Calculated properties

SbSeI in Pnma, gap: HSE06, wavelength: 589, thickness: 500 / r2SCAN with independent particles and HSE06's gap, at 589 nm / index of refraction at 589 nm 4.24 / optical birefringence at 589 nm 0.886